Calculated properties

| Crystal | Space group | Theory | Result |
|---|---|---|---|
| orthorhombic GeSi2O6 | C222 | PET-MAD-S 1.6+D3(BJ) (machine-learned potential) | volume of the unit cell 259.8 Å³; number of atoms in the cell 18 |
| monoclinic PtCo2 | C2/m | DFT-PBEsol | cell volume V 145.7 Å³; number of atoms in the cell 12 |
| Sr2Au3AlGe4 | P-4m2 | DFT-r2SCAN | unit cell volume 212.2 Å³; number of atoms in the cell 10; volume per atom 21.22 Å³ |
| monoclinic PdLa4O7 | C2/m | DFT-PBE | unit-cell volume 377.8 Å³; number of atoms in the cell 24; volume per atom 15.74 Å³ |
| orthorhombic CoPt2Fe | Pmmm | PET-OMat-S (machine-learned potential) | volume of the conventional unit cell 52.41 Å³; number of formula units Z 1 |
| trigonal CdZnCs2Cl3Br3 | P3m1 | DFT-PBE | volume of the conventional unit cell 338.0 Å³; number of atoms in the cell 10; volume per atom 33.80 Å³ |
| Mo4InGaC2 | P-6m2 | DFT-r2SCAN | unit cell volume (8 atoms) 111.4 Å³; volume per atom 13.93 Å³ |
| trigonal BiMgKBr6 | P312 | r²SCAN0 | volume of the unit cell 316.7 Å³; number of atoms in the cell 9 |
| monoclinic Al2GaInSe6 | Cm | DFT-r2SCAN | unit-cell volume 566.8 Å³; number of formula units Z 2; volume per atom 28.34 Å³ |
| rhombohedral VZrC2 | R-3m | DFT-r2SCAN | volume of the unit cell (hexagonal axes, Z = 3) 130.9 Å³; volume per atom 10.91 Å³ |
| GeSi3O8 | Cmmm | rigid-ion Morse (force field) | cell volume 206.7 Å³; number of formula units Z 2 |
| GaSH | P1 | r²SCAN+D3(BJ) | volume of the conventional unit cell 112.8 Å³; number of atoms in the cell 6; volume per atom 18.79 Å³ |
| tetragonal Pt2PdCo3 | P4/mmm | DFT-r2SCAN | conventional cell volume (6 atoms) 79.80 Å³ |
| B1 scandium monoselenide | - | DFT-PBE | conventional cell volume (8 atoms) 163.5 Å³; volume per atom 20.44 Å³ |
| cubic In4PN3 | P-43m | DFT-r2SCAN | unit cell volume (8 atoms) 143.0 Å³ |
| tetragonal NbYSe4 | I41/a | DFT (LDA) | cell volume V 597.2 Å³; number of formula units Z 4; volume per atom 24.88 Å³ |